Calculated properties

Compound  Symmetry  Theory  Result
Ca₂NiWO₆  P2₁/c, #14  r2SCAN+U  elastic constant (C44) 96.7 GPa; elastic constant (C55) 79.3 GPa; elastic constant (C66) 73.1 GPa; elastic constant (C15) 3.4 GPa; elastic constant (C25) -3.8 GPa; elastic constant (C35) 9.3 GPa
tetragonal RbAlF₄(001)/hexagonal CdSe(112̄0) heterojunction  -  r2SCAN+rVV10 with HSE06 band edges  valence offset (film less substrate) -1.80 eV; conduction offset (film less substrate) 6.40 eV
tetragonal CaO₂(001)/tetragonal GeO₂(100) heterojunction  -  r2SCAN+rVV10 with HSE06 band edges  valence offset (film less substrate) 3.00 eV; conduction offset (film less substrate) 4.36 eV
Ge/Ga₀.₃₁₂₅Al₀.₆₈₇₅As heterojunction, (110) orientation, at the in-plane lattice constant of GaAs  -  HSE06+SOC  hole barrier from the first layer into the second 1.044 eV; calculated first layer's gap 0.711 eV; calculated second layer's gap 1.950 eV
BiVO₃  P2₁/c, #14  r2SCAN+U  mean Bader basin volume (Bi) 16.5 Å³; mean Bader basin volume (V) 7.8 Å³; mean Bader basin volume (O) 11.9 Å³
ErAuO₃  P2₁/m, #11  DFT-r2SCAN  electron effective mass 1.10 electron masses
Ni₅GeB₂  I4/mcm, #140  DFT-r2SCAN  electrons per atom (filled shells, B 2p) 2.7; band centre from the Fermi level (filled shells, B 2p) -5.32 eV
Mn2Rh9Zn  P4/mmm  DFT-r2SCAN  plasma frequency 4.02 eV; rms Fermi velocity 2.86 ×10⁵ m/s; resistivity times mean free path 9.71 ×10⁻¹⁶ Ω m²; lowest plasma frequency 3.93 eV; highest plasma frequency 4.07 eV; resistivity times mean free path along best axis 9.43 ×10⁻¹⁶ Ω m²